PBEsol predicts that WC-type niobium nitride has a volume of the conventional unit cell of 21.28 Å³ and a number of atoms in the cell of 2.
PBE predicts that copper (Fm-3m) has a volume of the unit cell of 47.76 Å³ and a number of atoms in the cell of 4.
r2SCAN predicts that Cl1 Eu1 O3 V1 (P21/c) has a unit-cell volume of 356.9 Å³ and a number of atoms in the cell of 24.
GFN1-xTB (tight binding) predicts that Cu6 Ir1 (P-1) has a unit cell volume (Z = 1) of 98.52 Å³.
r2SCAN gives Cu1 Rh1 Ti1 Zn1 (F-43m) a unit cell volume (Z = 4) of 218.4 Å³.
PET-OMAD-S (machine-learned potential) predicts that Mo3 N4 W1 (P63mc) has a unit cell volume (16 atoms) of 157.7 Å³.
PBEsol predicts that MoIr3 (P63/mmc) has a unit cell volume of 113.9 Å³ and a number of formula units Z of 2.
r2SCAN predicts that MgZrRuAg (P4mm) has a cell volume V of 71.85 Å³, a number of formula units Z of 1 and a volume per atom of 17.96 Å³.
PBEsol predicts that Hg3 Sn1 Te5 Zn1 (R3m) has a cell volume V (hexagonal axes) of 1047 Å³, a number of formula units Z of 3 and a volume per atom of 34.91 Å³.
r2SCAN gives IrNb3S6 (P6322) a cell volume (Z = 2) of 346.6 Å³ and a volume per atom of 17.33 Å³.
r2SCAN gives CuAlSSe (Cc) a unit cell volume of 318.5 Å³, a number of formula units Z of 4 and a volume per atom of 19.91 Å³.
r2SCAN predicts that Cd1 F6 Mg2 (P-31m) has a volume of the unit cell of 109.7 Å³ and a number of formula units Z of 1.